DFT results

[HSE06, with r2SCAN's spin-orbit correction] GeAs₄Se₈ (F4̄3m, cubic): calculated band-gap energy (Eg) in the PV cell = 0.86 eV